Computed values

| Compound | Space group | System | Functional | Remark | Result |
|---|---|---|---|---|---|
| tetragonal ThRu4B4 | I41/acd, no. 142 | - | DFT-r2SCAN | - | ε′(633 nm) 8.9; imaginary permittivity ε″ at 633 nm 32 |
| triclinic C5H7N11O6 | P-1, no. 2 | at a pressure of 2 GPa | TM | doubtful | mh* (harmonic average over directions) 9.029 m_e |